Computed values

Compound, Space group, Functional, Remark, Result
AlIrRuHf, "F4̄3m, no. 216", HSE06, -, electronic permittivity 26.8; refractive index 5.18; birefringence 0.000; reflectance below the gap 0.457; electronic polarisability 13.0 Å³ per formula unit
AlGaBAs₃, "Imm2, no. 44", HSE06, -, formation energy -0.2 eV per atom
WGeAs, "C2/m, no. 12", LDA, -, volume 16 Å³ per atom
Zn₂CuY₃, "P4/mmm, no. 123", SG4, doubtful: it includes the strain energy of another functional's geometry, formation energy -0.3 eV per atom